According to r2SCAN meta-GGA, Ni4CuAl2 (space group P21/m) has a volume-specific absorption cross-section σ_abs/V of a small sphere in H₂O (400–700 nm) of 22 μm²/μm³ and a volume-specific absorption cross-section σ_abs/V of a small sphere in H₂O (700–1350 nm) of 5.2 μm²/μm³.